Cr3Fe3Ga2B [P-62m, hexagonal] | r²SCAN | unit cell volume (Z = 1) 108.1 Å³
GaAl2N2Sb [Cm, monoclinic] | GGA-PBEsol | unit cell volume (Z = 2) 176.4 Å³ | volume per atom 14.70 Å³
Sr2HfZrP4 [P-1, triclinic] | MACE-MPA-0 (machine-learned potential) | unit cell volume 368.0 Å³ | number of formula units Z 2
AlGa3P4 [P-43m, cubic] | GGA-PBE | unit cell volume 169.7 Å³ | number of formula units Z 1
SrCaCu2Ga2 [P-3m1, trigonal] | optB88-vdW | unit cell volume 131.7 Å³ | number of formula units Z 1
CuGaCl4 [P-42c, tetragonal] | r2SCAN+rVV10 | unit cell volume (Z = 2) 282.8 Å³
MgK2ZnH4F2 [I4/mmm] | PBEsol+D3(BJ) | unit cell volume 237.1 Å³ | number of formula units Z 2 | volume per atom 11.86 Å³
Ta7Nb8TlC16 [P-1, triclinic] | r²SCAN | unit cell volume 365.1 Å³ | number of formula units Z 1
HfHgSe2 [R-3m, rhombohedral] | GGA-PBEsol | unit cell volume (hexagonal axes) 342.2 Å³ | number of formula units Z 3 | volume per atom 28.52 Å³
VCrIr3Ni3 [P-6m2, hexagonal] | GGA-PBEsol | unit cell volume 98.30 Å³ | number of formula units Z 1
Ir7Fe2 [P-31m, trigonal] | PET-OMat-S (machine-learned potential) (remark: not the ground state) | unit cell volume 125.9 Å³ | number of atoms in the cell 9
SrZn2As2 [P-3m1, trigonal] | rVV10 | unit cell volume 116.3 Å³ | number of atoms in the cell 5